With B3LYP, we obtain for Ba$_6$Al$_4$B$_{14}$O$_{33}$ (space group P$\bar{1}$) a calculated direct band gap of 6.43 eV.
With HSE06, we obtain for Hf$_3$Cd$_3$AgF$_{20}$ (space group P6$_3$/m) a calculated direct band gap of 2.85 eV.
Calculations on AmCsTe$_4$ (space group P4/nbm) with HSE06 yield a calculated direct band gap of 0.30 eV.
With HSE06, we obtain for NaFePO$_4$F (space group Pbcn) a calculated direct band gap of 3.78 eV.
With HSE06, we obtain for YbBr2 (space group Pnnm) a calculated direct band gap of 3.14 eV and a calculated energy gap including spin-orbit interaction of 2.51 eV.
Calculations on Sr$_2$BN$_2$H (space group Pnma) with HSE06 yield a calculated direct band gap of 4.10 eV and a calculated energy gap including spin-orbit interaction of 4.08 eV.
With HSE06, we obtain for C12H12CuN10O6 (space group P-1) a calculated direct band gap of 3.91 eV.
With r2SCAN, we obtain for Ra$_3$IrC$_3$N$_3$ (space group P6$_3$/m) a calculated direct band gap of 1.18 eV and a calculated energy gap including spin-orbit interaction of 0.68 eV.